Computed values

Compound, Symmetry, Method, Result
orthorhombic Ca3Mn2N4, Pnna, r²SCAN, unit-cell volume 490.7 Å³; number of formula units Z 4; volume per atom 13.63 Å³
monoclinic Ge2BiSbTe5, Cm, GGA-PBE, volume of the unit cell (18 atoms) 591.3 Å³